DFT results

According to DFT (r2SCAN), IrSc2 [#140] has a cell volume V (Z = 4) of 242.2 Å³.
At the DFT (r2SCAN) level, Cs3NaMg2Pb2 [Pm] shows a cell volume V of 369.1 Å³ and a number of formula units Z of 1.
At the DFT (LDA) level, AgLi2NaI4 [#121] shows a volume of the conventional unit cell of 530.4 Å³, a number of atoms in the cell of 16 and a volume per atom of 33.15 Å³.
According to DFT (r2SCAN), IrCePH [#129] has a unit-cell volume of 126.5 Å³ and a number of atoms in the cell of 8.
According to optB88-vdW, InMg3N3 [#194] has a unit cell volume of 211.8 Å³ and a number of atoms in the cell of 14.
According to DFT (PBEsol), Bi2RbNaS4 [#5] has a unit cell volume of 447.2 Å³, a number of atoms in the cell of 16 and a volume per atom of 27.95 Å³.
At the DFT (LDA) level, WS3 [#129] shows a unit-cell volume of 216.1 Å³, a number of formula units Z of 2 and a volume per atom of 27.01 Å³.
At the DFT (PBEsol) level, MnPtTe4 [P2/m] shows a unit-cell volume (6 atoms) of 144.2 Å³.
According to DFT (r2SCAN), Be2Si2C3 [#137] has a conventional cell volume of 123.3 Å³ and a number of formula units Z of 2.
At the optB86b-vdW level, K2SeBr6 [#147] shows a cell volume V (Z = 1) of 284.2 Å³.
According to hybrid DFT (HSE06), CuBaF4 [#127] has a unit cell volume of 198.3 Å³, a number of formula units Z of 2 and a volume per atom of 16.53 Å³.
According to r2SCAN+rVV10, PtTe2 [#164] has a volume of the conventional unit cell (Z = 1) of 74.97 Å³.